Formula & Symmetry & Theory & Result \\
\hline
Al1 B3 N4 & #44 & rev-vdW-DF2 & unit cell volume (16 atoms) 165.4 Å³ \\
beta-InSe & - & PET-MAD-S 1.6+D3(BJ) (machine-learned potential) & unit cell volume (Z = 4) 235.5 Å³ \\
akimotoite (MgSiO3) & R-3 & LDA & unit cell volume (hexagonal axes, 30 atoms) 257.6 Å³; volume per atom 8.588 Å³ \\
Ti-Ta-Mo compound TiTa$_{2}$Mo$_{6}$ & #162 & EAM (force field) & unit cell volume 146.6 Å³; number of atoms in the cell 9; volume per atom 16.29 Å³ \\
Cr5 I4 P4 & #156 & SevenNet-l3i5 (machine-learned potential) & unit cell volume (Z = 1) 313.9 Å³ \\
In3P2As & I-4m2 & GFN1-xTB (tight binding) & unit cell volume 324.6 Å³; number of formula units Z 2 \\
Hg1 S1 Si1 & #31 & r2SCAN & unit cell volume (Z = 2) 141.1 Å³ \\
S1 Si1 Te1 & #5 & PET-OMat-S+D3(BJ) (machine-learned potential) & unit cell volume 344.8 Å³; number of atoms in the cell 12 \\
actinium manganese iron oxide Ac$_{2}$MnFeO$_{6}$ & #12 & r²SCAN+U & unit cell volume 255.0 Å³; number of formula units Z 2 \\
Na-Mg compound NaMg$_{2}$ & #63 & PET-OMAD-S (machine-learned potential) & unit cell volume 304.8 Å³; number of atoms in the cell 12 \\
As1 C1 Lu3 & #63 & r²SCAN+SOC & unit cell volume (Z = 4) 393.7 Å³ \\
Br4 Cl2 Sn3 & #164 & LDA & unit cell volume 271.6 Å³; number of atoms in the cell 9; volume per atom 30.18 Å³ \\